Calculated properties

monoclinic ordered Sn$_{0.375}$Ge$_{0.625}$S (Cm, no. 8), Cm-ordered, unlike-pair fraction 38% by SOGGA (remark: doubtful: it includes the strain energy of another functional's geometry) → energy relative to the Cm ordering with 25% unlike pairs 0.011 meV atom⁻¹
hexagonal Cd2 Y1 (P6/mmm, no. 191) by r2SCAN meta-GGA → EFG tensor eigenvalue V$_{zz}$ for Y -3.96 ×10²¹ V/m², asymmetry parameter η of the Y EFG tensor 0.00, EFG tensor eigenvalue V$_{zz}$ for Cd 13.5 ×10²¹ V/m², asymmetry parameter η of the Cd EFG tensor 0.00
monoclinic Ge3 Mo1 Si1 W1 (Cm, no. 8), +1% [100] uniaxial strain, lateral dimensions fixed by MACE-MPA-0 (machine-learned potential) → lowest zone-centre optic mode frequency (negative when imaginary) 119.7 cm⁻¹
rhombohedral B2 Na2 O6 Pb1 (R-3, no. 148) by r²SCAN shifted to the HSE06 gap → n(0) 1.82, high-frequency dielectric constant 3.32, real part of the complex refractive index at 589 nm 1.87, zero-frequency electronic birefringence Δn(0) 0.101, birefringence at a wavelength of 589 nm 0.123, Abbe no. 20
orthorhombic Ge1 Pd2 Y2 (Immm, no. 71) by SCAN (remark: doubtful: it includes the strain energy of another functional's geometry) → formation energy -1.01 eV/atom
orthorhombic Cd2 Hg1 S2 Se1 (Cmc2$_1$, no. 36) by r²SCAN+rVV10 and r²SCAN → Frohlich constant for electrons 0.474, electron polaron binding energy 12 meV, electron-polaron mass m$_{pol}$ 0.10 m₀, valence-band Fröhlich constant 1.33, polaron binding energy for holes 33 meV, polaron mass for holes 1.0 m₀
rhombohedral In4 La1 Sc1 Y2 (R-3m, no. 166) by r2SCAN meta-GGA → D(E$_F$) 0.59 per eV per atom
Sr2SnSeS3 (Ama2) by r²SCAN+rVV10 and r²SCAN → maximum longitudinal piezoelectric modulus e 0.47 C/m2, maximum longitudinal piezoelectric coefficient d$_{33}$* 18.6 pC/N, max. piezo charge constant d (shear mode) 38.0 pC/N, magnitude of the piezoelectric charge constant under hydrostatic pressure 0.7 pC/N, maximum g$_{33}$ over all directions 175 mV m/N, maximum k_t² 4.2 %